{"formula": "amorphous Si30Ge12Te58", "xc": "r²SCAN+rVV10", "remark": "a learned potential made the glass", "harmonic lattice specific heat CV at 100 K [kJ/(kg K)]": 0.179, "harmonic lattice specific heat CV at 150 K [kJ/(kg K)]": 0.213, "harmonic lattice specific heat CV at 200 K [kJ/(kg K)]": 0.233, "harmonic lattice specific heat CV at 250 K [kJ/(kg K)]": 0.245, "harmonic lattice specific heat CV at 300 K [kJ/(kg K)]": 0.253, "harmonic lattice specific heat CV at 400 K [kJ/(kg K)]": 0.261}